DFT results

DFT-PBEsol run on NaHf2N3 (Immm) finished: net magnetic moment = 0.00 μB per atom
DFT-r2SCAN run on α-GeTe, uniaxial strain ε = -1% along [1-100] finished: mean transverse strain = 0.384 %
r2SCAN+rVV10 run on NaInTe (Cmcm) finished: volume = 31.3 Å³ per atom
DFT-PBE run on cubic ZrO2, 16 GPa finished: lowest optical phonon at the zone centre (negative if imaginary) = 282.7 cm⁻¹
DFT-PBE run on KB2H7 (C2) finished: density = 0.94 g/cm³, energy above competing phases = 44 meV/atom, cohesive energy = 3.17 eV/atom
GW (G0W0@r2SCAN) run on Pb3SnS3I2 (P3m1), start: r²SCAN finished: calculated band gap = 1.35 eV
DFT-PBEsol run on ScIn3 (Pm-3m), in the unit cell of LaIn3 finished: mean Fermi velocity = 6.114 10⁵ m/s
the learned potential PET-MAD, at its own relaxed structure and not DFT's run on BaCuRhS3 (Cmcm) finished: volume in a learned potential, at its own relaxed structure = 19.66 Å³ per atom, formation energy in a learned potential, at its own relaxed structures = -1.057 eV per atom, energy above rivals in a learned potential, at its own relaxed structures = 93 meV per atom